Simulation summary

intermetallic Co2Rh3Al3 (space group P4/mmm) by r²SCAN (remark: another spin order may be lower) -> total magnetic moment per formula unit 4.11 μB
CoV (space group Pm-3m) by HSE06 -> total spin moment per formula unit 2.02 μB
antifluorite Ca2Si by LAK -> total magnetic moment 0.00 μB per formula unit
intermetallic Zn2Al (space group Pmma) by r²SCAN -> magnetic moment per formula unit 0.00 μB